| Formula | Space group | Method | Remark | Share of the equilibrium shape on its main form of face [%] |
|---|---|---|---|---|
| Sc3IrCu2 | P-3m1, No. 164 | r2SCAN meta-GGA | 54% if the elements aren't told apart | 27 |
| ScTi4N5 | Immm | r2SCAN meta-GGA | 100% if the elements aren't told apart | 67 |